Simulation summary

rhombohedral Ce₂Ir₇ (R-3m, No. 166) by r²SCAN → energy above the convex hull 9 meV/atom, cohesive energy Ec 7.00 eV per atom, total density of states (TDOS) at EF 0.90 per eV per atom, unrenormalised electronic heat capacity coefficient 19.17 mJ/(mol K²), volumetric mass density 16.99 g/cm³, E_form (SOC) -0.587 eV per atom
monoclinic YNi₈Si₃ (C2/c, No. 15) by r²SCAN → energy above the convex hull 2 meV/atom, cohesive energy Ec 5.18 eV per atom, total density of states (TDOS) at EF 0.68 per eV per atom, unrenormalised electronic heat capacity coefficient 19.3 mJ/(mol K²), volumetric mass density 7.42 g/cm³